Calculated properties

[r²SCAN] orthorhombic Y2CoNiAl4 (Amm2, No. 38): Re(ε) at 633 nm = 0.84, ε″(633 nm) = 19
[r²SCAN] orthorhombic ZrNbW14 (Cmmm, No. 65): Re(ε) at 633 nm = -2.3, ε″(633 nm) = 25
[r²SCAN] hexagonal Ti4AlC2Se (P-6m2, No. 187): Re(ε) at 633 nm = 4.0, ε″(633 nm) = 17
[r²SCAN] tetragonal Sc2AuZn (P4/mmm, No. 123): Re(ε) at 633 nm = -2.0, ε″(633 nm) = 11
[r²SCAN] orthorhombic Ca7Pd2Au2 (Imm2, No. 44): Re(ε) at 633 nm = -11, ε″(633 nm) = 9.1
[r²SCAN] rhombohedral Zn3Ga2 (R-3m, No. 166): Re(ε) at 633 nm = -55, ε″(633 nm) = 24
[r²SCAN] tetragonal RhPd2In3 (P4/mmm, No. 123): Re(ε) at 633 nm = -3.4, ε″(633 nm) = 7.8
[r²SCAN] orthorhombic Au2Zn3Al (Cmcm, No. 63): Re(ε) at 633 nm = -1.3, ε″(633 nm) = 16
[r²SCAN] monoclinic YCuGe3 (P2/m, No. 10): Re(ε) at 633 nm = -1.0, ε″(633 nm) = 25
[r²SCAN] orthorhombic Sc4GeSiC (Cmcm, No. 63): Re(ε) at 633 nm = 7.5, ε″(633 nm) = 19
[r²SCAN] orthorhombic Y6SnS4 (Cmcm, No. 63): Re(ε) at 633 nm = -4.1, ε″(633 nm) = 7.1
[r²SCAN] MgPtSn2 (Cmcm): Re(ε) at 633 nm = -4.1, ε″(633 nm) = 27